(001) Rh<sub>4</sub>Ni surface (No. 139), 18.2 Å film; HSE12s; density of states within about 0.2 eV of the Fermi level: 0.881 states/eV per atom